## BaMg2F7 in Cmmm
r2SCAN meta-GGA results
Curie Weiss temperature: -4.1 K

## Cu₆MnTaSe₈ in F-43m
r2SCAN meta-GGA results
Curie Weiss temperature: -172 K

## Ba₂BiCoO₆ in I4/mmm
r2SCAN meta-GGA results
Curie Weiss temperature: -511 K

## Li2Cr3WO8 in Cc
r²SCAN+U results
Curie Weiss temperature: -84 K